LuBeGe (space group P-6m2)
functional: GGA-PBEsol
phonon-limited resistivity at 300 K along the best direction: 13.48 μΩ cm
ratio of the highest to the lowest resistivity by direction: 1.30
phonon-limited resistivity at 77 K by Ziman's formula: 1.75 μΩ cm
rise of the phonon-limited resistivity with temperature at 300 K: 0.395 % per K
Drude lifetime of the electrons at 300 K: 13.6 fs
plasma energy in PBEsol: 4.96 eV

orthorhombic B2CoSc (space group Cmcm, #63)
functional: GGA-PBEsol
phonon-limited resistivity at 300 K along the best direction: 12.80 μΩ cm
ratio of the highest to the lowest resistivity by direction: 1.63
phonon-limited resistivity at 77 K by Ziman's formula: 1.00 μΩ cm
rise of the phonon-limited resistivity with temperature at 300 K: 0.467 % per K
Drude lifetime of the electrons at 300 K: 15.6 fs
plasma energy in PBEsol: 4.28 eV

ScZr4N5 (space group I4/m)
functional: GGA-PBEsol
phonon-limited resistivity at 300 K along the best direction: 10.75 μΩ cm
ratio of the highest to the lowest resistivity by direction: 1.23
phonon-limited resistivity at 77 K by Ziman's formula: 0.84 μΩ cm
rise of the phonon-limited resistivity with temperature at 300 K: 0.456 % per K
Drude lifetime of the electrons at 300 K: 7.4 fs
plasma energy in PBEsol: 7.35 eV